Simulation summary

| formula | symmetry | case | functional | remark | highest optical phonon frequency at Γ [cm-1] | observed |
|---|---|---|---|---|---|---|
| Cu2LuLaO2Se2 | P4mm, no. 99 | - | DFT-PBEsol | without LO-TO splitting | 489 | - |
| ZrTa4CrB6 | P2/m, no. 10 | - | MACE-MPA-0 (machine-learned potential) | without LO-TO splitting | 685 | - |
| HfSe3 | P21/m, no. 11 | - | r2SCAN+D3(BJ) | without LO-TO splitting | 294 | highest zone-centre phonon = 296 cm⁻¹ (type B, Ag diatomic stretching mode, Raman scattering) |
| Cu2CaGeSe4 | I-4, no. 82 | - | PET-OMat-S (machine-learned potential) | without LO-TO splitting | 242 | - |
| PaCs2I5Cl | I4mm, no. 107 | - | r2SCAN+rVV10 | has imaginary modes; without LO-TO splitting | 279 | - |
| TlNaS2 | Pna21, no. 33 | - | r2SCANh | without LO-TO splitting | 310 | - |
| Pb2TeBr2 | R-3m | on the lattice of Pb2TeI2 | vdW-DF3-opt2 | without LO-TO splitting | 118 | - |
| FeBiSbO6 | P312, no. 149 | - | r2SCAN+U | without LO-TO splitting | 638 | - |
| Sr3CaO4 | Pm-3m | +0.5% uniaxial strain along [001] | DFT (r2SCAN) | without LO-TO splitting | 348 | - |
| Co2BaF6 | P-31m, no. 162 | +2.4% uniaxial strain along [11-20] | DFT (r2SCAN) | without LO-TO splitting | 448 | - |
| orthorhombic Cu3Ge | - | -1.5% biaxial strain in the (001) plane | DFT (r2SCAN) | without LO-TO splitting | 254 | - |
| In2AlGaTe4 | I-42m | - | DFT-PBEsol | without LO-TO splitting | 318 | - |